Computed values

[hybrid DFT (HSE06)] indium phosphide, phosphorus-carbon pair (P_{In}–C_{P}) (remark: shallow levels aren't counted): highest stable charge = 1 e, lowest stable charge = -1 e
[hybrid DFT (HSE06)] o-hafnium oxide [Pca21], fluorine dopant on an oxygen site (remark: shallow levels aren't counted): highest stable charge = 1 e, lowest stable charge = -1 e
[hybrid DFT (HSE06)] α-SnO [P4/nmm], F on O's site next to interstitial H (remark: shallow levels aren't counted): highest stable charge = 2 e, lowest stable charge = 0 e
[hybrid DFT (HSE06)] gallium nitride, vacancy-arsenic pair (Vac_{Ga}–As_{N}) (remark: As_N–v_Ga(0) can rearrange into a lower defect; As_N–v_Ga can rearrange into a lower defect; shallow levels aren't counted): highest stable charge = 0 e
[hybrid DFT (HSE06)] hafnium silicate [I41/amd], aluminum-aluminum pair (Al_{Si}–Al_{Si}) (remark: the host may rearrange around Al_Si–Al_Si(+2); shallow levels aren't counted): highest stable charge = 2 e
[hybrid DFT (HSE06)] silicon, tellurium substitutional (remark: shallow levels aren't counted): highest stable charge = 2 e, lowest stable charge = 0 e
[hybrid DFT (HSE06)] zinc oxide, hydrogen-vacancy pair (H_{i}–Vac_{O}) (remark: shallow levels aren't counted): highest stable charge = 3 e
[hybrid DFT (HSE06)] rutile SnO2 [P42/mnm], N on O's site next to Sb on Sn's site (remark: N_O–Sb_Sn(+6) may not be converged; the host may rearrange around N_O–Sb_Sn(+6); shallow levels aren't counted): highest stable charge = 6 e
[hybrid DFT (HSE06)] carbon [Fd-3m], hydrogen-silicon pair (H_{i}–Si_{C}) (remark: shallow levels aren't counted): highest stable charge = 1 e, lowest stable charge = -1 e
[hybrid DFT (HSE06)] β-silicon nitride, hydrogen-oxygen pair (H_{i}–O_{N}) (remark: shallow levels aren't counted): highest stable charge = 2 e
[hybrid DFT (HSE06)] β-gallium oxide [C2/m], oxygen-sulfur pair (O_{i}–S_{O}) (remark: S_O–O_i(+4) can rearrange into a lower defect; S_O–O_i(+4) may not be converged; the host may rearrange around S_O–O_i(+4); shallow levels aren't counted): highest stable charge = 4 e
[hybrid DFT (HSE06)] theta-alumina, magnesium-gallium pair (Mg_{Al}–Ga_{Al}) (remark: shallow levels aren't counted): highest stable charge = 1 e, lowest stable charge = -1 e
[hybrid DFT (HSE06)] IGZO [P2/m], vacancy-gallium pair (Vac_{In}–Ga_{Zn}), ordered alloy phase (remark: Ga_Zn–v_In(+2) can rearrange into a lower defect; the host may rearrange around Ga_Zn–v_In(+2); a lower state of Ga_Zn–v_In(+2) may be missing; Ga_Zn–v_In can rearrange into a lower defect; shallow levels aren't counted): highest stable charge = 2 e
[hybrid DFT (HSE06)] aluminum nitride, carbon-beryllium pair (C_{N}–Be_{Al}) (remark: Be_Al–C_N(+6) can rearrange into a lower defect; Be_Al–C_N(+6) may not be converged; shallow levels aren't counted): highest stable charge = 6 e
[hybrid DFT (HSE06)] germanium, vacancy-gallium pair (Vac_{Ge}–Ga_{Ge}) (remark: shallow levels aren't counted): highest stable charge = 0 e, lowest stable charge = -3 e
[hybrid DFT (HSE06)] α-quartz GeO2 [P3121], F on O's site (remark: shallow levels aren't counted): highest stable charge = 1 e, lowest stable charge = -1 e
[hybrid DFT (HSE06)] 2H-tungsten diselenide [P63/mmc], phosphorus-oxygen pair (P_{Se}–O_{Se}) (remark: shallow levels aren't counted): highest stable charge = 0 e, lowest stable charge = -1 e
[hybrid DFT (HSE06)] cubic yttrium oxide, zirconium-zirconium pair (Zr_{Y}–Zr_{Y}) (remark: shallow levels aren't counted): highest stable charge = 2 e, lowest stable charge = -2 e
[hybrid DFT (HSE06)] bixbyite In2O3 [Ia-3], Ga on In's site next to interstitial O (remark: shallow levels aren't counted): highest stable charge = 2 e, lowest stable charge = 0 e
[hybrid DFT (HSE06)] gallium antimonide, vacancy-zinc pair (Vac_{Ga}–Zn_{Ga}) (remark: the host may rearrange around Zn_Ga–v_Ga(0); shallow levels aren't counted): highest stable charge = 0 e
[hybrid DFT (HSE06)] HfZrO4 [Pc], Sc on Hf's site next to Ta on Hf's site, an ordered alloy (remark: shallow levels aren't counted): highest stable charge = 1 e